Computed values

At the r²SCAN+rVV10 level, Cs₂Zr(BO₃)₂ [R-3m, no. 166] shows an energy of formation of -2.84 eV/atom.